Calculated properties

lanthanum titanium oxide (La₂Ti₃O₉) (space group Cm, monoclinic), ion: Cu, by: interstitial, directions: 1 by r²SCAN (on a learned potential's structures, which DFT didn't relax again where its forces were small, with any size correction from that potential's own relaxations) (remark: here with no correction for the supercell's size) => diffusion barrier of interstitial copper along the most favourable path 4.47 eV